## InSbO3 in Pnma
r2SCAN+rVV10 results
cell volume V: 266.2 Å³
number of atoms in the cell: 20

## HgTe in Pnma
r2SCAN+D4 results
cell volume V (Z = 4): 267.9 Å³
volume per atom: 33.49 Å³

## Ca2Au9Zn3 in C222
r²SCAN results
cell volume V (28 atoms): 520.5 Å³
volume per atom: 18.59 Å³

## CoNi2Ge2 in P2_1/m
r²SCAN results
cell volume V (Z = 4): 251.0 Å³
volume per atom: 12.55 Å³

## SrZn2InSi in I4mm
PBEsol results
cell volume V (Z = 2): 207.6 Å³

## Zn2V4O9 in C2/c
r2SCAN+U+rVV10 results
cell volume V: 607.8 Å³
number of formula units Z: 4

## Ta3NbSn2O12 in P1
HSE06 results
cell volume V: 233.8 Å³
number of formula units Z: 1
volume per atom: 12.99 Å³

## vacancy-ordered double perovskite Cs2HfCl6
r²SCAN results
cell volume V: 1155 Å³
number of formula units Z: 4
volume per atom: 32.07 Å³

## C12H10CuN12 in P-1
rVV10 results
cell volume V (35 atoms): 368.0 Å³

## SrO4Br2 in Ccce
rVV10 results
cell volume V (Z = 4): 486.4 Å³

## TaAlSi in P3212
PBEsol results
cell volume V: 138.1 Å³
number of atoms in the cell: 9

## WH in P63/mmc
LDA results
cell volume V: 34.27 Å³
number of formula units Z: 2

## CoAu3(NH3)6(CN)6·2H2O in P-1
r2SCAN+rVV10 results
cell volume V: 458.6 Å³
number of atoms in the cell: 46
volume per atom: 9.970 Å³

## CoNiSi4 in R-3m
PET-OMat-S (machine-learned potential) results
cell volume V (hexagonal axes): 467.1 Å³
number of atoms in the cell: 36

## CoFeNi2 in P4mm
MACE-MPA-0 (machine-learned potential) results
cell volume V (Z = 1): 44.86 Å³

## SnSTe in P63mc
rev-vdW-DF2 results
cell volume V (6 atoms): 164.9 Å³

## NbZnCd2In3 in C2/m
r2SCAN+rVV10 results
cell volume V (14 atoms): 301.3 Å³

## Ti8Al in I4/mmm
r²SCAN results
cell volume V: 306.8 Å³
number of formula units Z: 2

## V7Pt in I4/mmm
r²SCAN results
cell volume V (Z = 2): 213.3 Å³

## Cs4TlF5 in I4
r²SCAN results
cell volume V: 520.6 Å³
number of atoms in the cell: 20

## ScGa3O6 in P-3m1
MACE-MPA-0 (machine-learned potential) results
cell volume V (10 atoms): 110.0 Å³

## Y2ScInN4 in I4/mmm
SevenNet-l3i5 (machine-learned potential) results
cell volume V: 218.9 Å³
number of formula units Z: 2

## KBa3Bi3SnO12 in R-3m
r2SCAN+rVV10 results
cell volume V (hexagonal axes, 60 atoms): 921.6 Å³

## LiCo2GaO4 in I-42m
PBEsol results
remark: not the ground state
cell volume V (Z = 2): 175.9 Å³
volume per atom: 10.99 Å³

## Ti5Si in R32
PBEsol results
cell volume V (hexagonal axes): 283.4 Å³
number of atoms in the cell: 18

## La4MgTi3O12 in P-1
r2SCAN+U results
cell volume V: 248.8 Å³
number of formula units Z: 1

## CsMg3CdAs3 in Pmm2
r²SCAN results
cell volume V: 217.9 Å³
number of atoms in the cell: 8

## Zr6FeGaSn in P-6
r²SCAN results
cell volume V (Z = 1): 185.5 Å³

## Hf3ZrS8 in P-4m2
PBE results
cell volume V: 246.5 Å³
number of formula units Z: 1

## Ti6NiBi2 in P-62m
r²SCAN results
cell volume V (9 atoms): 166.0 Å³

## AuZn in R-3m
PBE+D4 results
cell volume V (hexagonal axes, Z = 3): 95.01 Å³

## Ba3Ni2Zn in Pnma
r²SCAN results
cell volume V (Z = 4): 740.9 Å³
volume per atom: 30.87 Å³